Q: What does DFT-r2SCAN give for MgIr4Zn2Ge in P4/mmm?
A: The heat of formation is -0.33 eV/atom.

Task: estimate the r2SCAN+U result for a random solid solution of Ni2Ge0.25Fe0.75O4 in Fd-3m, No. 227.
Answer: heat of formation -1.39 eV/atom

Task: estimate the DFT-r2SCAN result for Ge7C in Amm2, No. 38.
Answer: heat of formation 0.33 eV/atom

Task: estimate the DFT-r2SCAN result for Sr4Rh2Se5F4 in Pc, No. 7 (treated as non-magnetic).
Answer: heat of formation -2.37 eV/atom

Task: estimate the r2SCAN+rVV10 result for a random alloy of Ge0.75Pb0.25Se in Pnma.
Answer: heat of formation -0.31 eV/atom

Q: What does DFT-r2SCAN give for CaY4Se5 in R-3m, No. 166?
A: The heat of formation is -2.07 eV/atom.

Task: estimate the DFT-PBEsol result for TaWNb2C4 in Pmm2, No. 25.
Answer: heat of formation -0.22 eV/atom

Q: What does DFT-r2SCAN give for CaAg3Ga2 in P6/mmm?
A: The heat of formation is -0.23 eV/atom.

Q: What does DFT-PBEsol give for YCuF6 in R-3, No. 148?
A: The heat of formation is -2.70 eV/atom.

Q: What does PET-OMat-S (machine-learned potential) give for BaSrH2Br4 in P1, No. 1 (67% unlike-species pairs, P1 ordering)?
A: The heat of formation is -1.74 eV/atom.

Task: estimate the DFT-r2SCAN result for Ta5W4Au in P4/mmm, No. 123.
Answer: heat of formation -0.07 eV/atom

Task: estimate the DFT-r2SCAN result for Na2Cu2ThS4 in C2/m, No. 12.
Answer: heat of formation -1.33 eV/atom

Q: What does DFT-r2SCAN give for LaRh6P4 in P-6m2?
A: The heat of formation is -0.94 eV/atom.

Q: What does r2SCAN+U+rVV10 give for CoThCl6 in P21/c, No. 14?
A: The heat of formation is -1.94 eV/atom.

Task: estimate the DFT-r2SCAN result for ScNiAl4 in Pmma, No. 51.
Answer: heat of formation -0.47 eV/atom

Task: estimate the r2SCAN+rVV10 result for RbMnTe2 in I-4m2.
Answer: heat of formation -0.73 eV/atom

Q: What does DFT-r2SCAN give for Rh2BiSb in P21/c, No. 14?
A: The heat of formation is -0.36 eV/atom.

Task: estimate the DFT-r2SCAN result for IrCu2Ga7 in P4/mnc, No. 128.
Answer: heat of formation -0.20 eV/atom

Task: estimate the DFT-PBEsol result for W2IrRh5 in Amm2.
Answer: heat of formation -0.32 eV/atom

Task: estimate the RPA@r2SCAN result for Pt2CuGa in P4/mmm, No. 123.
Answer: heat of formation -0.53 eV/atom

Q: What does DFT-r2SCAN give for Sc2Rh3In in R-3m, No. 166?
A: The heat of formation is -0.66 eV/atom.

Q: What does DFT-r2SCAN give for SrZnOTe in P63mc?
A: The heat of formation is -1.81 eV/atom.

Q: What does DFT-r2SCAN give for Ti8C3N4 in C2/m?
A: The heat of formation is -1.50 eV/atom.

Q: What does DFT-PBEsol give for Ti2Co2Cu in Immm, No. 71?
A: The heat of formation is -0.24 eV/atom.